r²SCAN+rVV10 run on Li₃Ba₂HgSb₄ (space group #115) finished: states at Fermi level with spin-orbit coupling = 0.09 per eV per atom
r²SCAN run on ScHfCo (space group #12) finished: states at Fermi level with spin-orbit coupling = 0.71 per eV per atom, cohesive energy with spin-orbit coupling = 5.05 eV/atom
r²SCAN run on Mg₃In₄Sn (space group #12) finished: states at Fermi level with spin-orbit coupling = 0.44 per eV per atom
r²SCAN run on PtCu₆Ag (space group #123) finished: states at Fermi level with spin-orbit coupling = 0.24 per eV per atom
r²SCAN run on Nb₅AlSn₂ (space group #140) finished: states at Fermi level with spin-orbit coupling = 0.56 per eV per atom
r²SCAN run on LaHfPd₂ (space group #123) finished: states at Fermi level with spin-orbit coupling = 0.72 per eV per atom
r²SCAN run on Hf₂Mo₄Ga₃C₃ (space group #15) finished: states at Fermi level with spin-orbit coupling = 0.47 per eV per atom